Computed values

We ran HSEsol on KBa3Sn3Cl13 [No. 143] and found that its net magnetic moment is 0.00 μB/formula unit.

We ran PBE on CsNi3S4 [No. 191] and found that its net magnetic moment is 0.99 μB/formula unit.

When hexagonal manganese monoantimonide is calculated with rSCAN, the net magnetic moment is 3.72 μB/formula unit.

When NbVO5 [No. 11] is calculated with r²SCAN+rVV10, the net magnetic moment is 0.00 μB/formula unit.

We ran r2SCAN on Mn3FeAsSe3 [No. 8] and found that its net magnetic moment is 0.00 μB/formula unit.

When K4(B3H8)2(B12H12) [No. 12] is calculated with r2SCAN, the net magnetic moment is 0.00 μB/formula unit.

We ran PBE on BaCuMn2O6 [C2/m] and found that its net magnetic moment is 0.00 μB/formula unit.

We ran PBEsol on praseodymium oxytelluride (Pr2O2Te) [No. 139] (remark: other calculations of this phase find no net moment) and found that its net magnetic moment is 4.0 μB/formula unit.

We ran r2SCAN on CaRuO4 [I41/a] (remark: not the ground state) and found that its net magnetic moment is 2.00 μB/formula unit.

We ran r2SCAN on TaV3Mn4 [No. 47] and found that its net magnetic moment is 1.51 μB/formula unit.

We ran r2SCAN on nickel monotelluride (NiTe) [No. 160] and found that its net magnetic moment is 0.00 μB/formula unit.

We ran r2SCAN on La2EuAl2O7 [No. 139] (remark: the magnetic order is undecided) and found that its net magnetic moment is 6.8 μB/formula unit.

We ran r2SCAN on ScTi [No. 38] and found that its net magnetic moment is 0.01 μB/formula unit.

When HfTi7 [P-6m2] is calculated with r2SCAN, the net magnetic moment is 0.00 μB/formula unit.

We ran rVV10 on KOsOCl4 [No. 12] (remark: doubtful; other calculations of this phase find no net moment) and found that its net magnetic moment is 0.94 μB/formula unit.

When WMnSi [No. 63] is calculated with r2SCAN, the net magnetic moment is 0.00 μB/formula unit.

When LiAuS [Cmme] is calculated with vdW-DF-cx, the net magnetic moment is 0.00 μB/formula unit.

We ran r²SCAN+U on Ba4Co2Sc2O11 [No. 166] and found that its net magnetic moment is 0.00 μB/formula unit.

When Zr5Ge3 [No. 193] is calculated with optB86b-vdW, the net magnetic moment is 0.00 μB/formula unit.

We ran r²SCAN+U on Sr5V3O13 [No. 174] and found that its net magnetic moment is 0.00 μB/formula unit.

We ran PBE on caesium hexafluorotitanate (Cs2TiF6) [No. 164] and found that its net magnetic moment is 0.00 μB/formula unit.

When Ba8Hf7TiO24 [No. 99] is calculated with r2SCAN, the net magnetic moment is 0.00 μB/formula unit.

We ran r²SCAN+rVV10 on spinel MgSc2Te4 and found that its net magnetic moment is 0.00 μB/formula unit.

We ran LAK on EuMnO3 [Pnma] and found that its net magnetic moment is 10.0 μB/formula unit.

When K3TlMn2Br9 [P-3m1] is calculated with r²SCAN+U+rVV10, the net magnetic moment is 0.00 μB/formula unit.

When Tc4Fe2AlGe [No. 166] is calculated with PBE, the net magnetic moment is 0.00 μB/formula unit.

We ran r2SCAN on Pr3Cu4Sn4 [Immm] (remark: 4f moments left out) and found that its net magnetic moment is 0.00 μB/formula unit.

We ran HSE06 on L10 NiPd [No. 123] and found that its net magnetic moment is 1.47 μB/formula unit.

When Co4O5 [No. 12] is calculated with r²SCAN+U, the net magnetic moment is 0.00 μB/formula unit.

We ran r2SCAN on Sc5Pt2Sb [I4/mcm] and found that its net magnetic moment is 0.00 μB/formula unit.

When C10H6Br2CuI4N2 [P-1] is calculated with HSE06+D3(BJ), the net magnetic moment is 1.0 μB/formula unit.

When AlB2-type chromium diboride is calculated with HISS (remark: other calculations of this phase find no net moment), the net magnetic moment is 2.38 μB/formula unit.